Computed values

formula	space group	system	expt.	method	result
aluminum nitride	-	shear strain of +1.5% between the [1-100] and [11-20] directions	unstrained AlN (wurtzite, P63mc): band gap = 6.2 eV (300 K, direct)	HSE06	computed min. direct gap 5.616 eV; reciprocal of the direction-averaged inverse hole effective mass 0.672 m0; strain energy per atom 0.989 meV atom⁻¹; shear component of the stress tensor 1.995 GPa
tetragonal Mg2PbSiSb4	I-4, tetragonal	under biaxial strain of +0.8% in the (001) plane	-	HSE12	computed min. direct gap 1.049 eV; strain energy per atom 0.690 meV atom⁻¹; direction-averaged in-plane stress σ_ip (positive for tension) 0.424 GPa